Calculated properties

AuBiSe (#156) | r²SCAN+rVV10 | ⟨q_Bader⟩(Bi): 0.87 e | ⟨q_Bader⟩(Au): -0.33 e | ⟨q_Bader⟩(Se): -0.54 e
CuSbS3 (#148) | HSE06 + SOC | undoped electrical conductivity over relaxation time along the a axis at 600 K: 0.0023 ×10¹⁸ per Ω m s | undoped electrical conductivity over relaxation time along the a axis at 900 K: 0.071 ×10¹⁸ per Ω m s | relaxation-time-normalized electrical conductivity of the undoped crystal parallel to the c axis at 600 K: 0.00059 ×10¹⁸ per Ω m s | relaxation-time-normalized electrical conductivity of the undoped crystal parallel to the c axis at 900 K: 0.013 ×10¹⁸ per Ω m s